1. rhombohedral CuAuO₂ (R3̄m, No. 166), under 2 GPa: GGA-PBEsol (remark: doubtful: the run may have ended in a false, metastable or unconverged electronic or spin state) net magnetic moment μ 0.00 Bohr magnetons per atom